Sr3Lu(BO3)3 in P63mc
functional: r2SCAN+U ΔSCF, scaled to measurement
remark: in a strongly distorted host
predicted lowest Ce³⁺ 4f → 5d excitation energy: 3.19 eV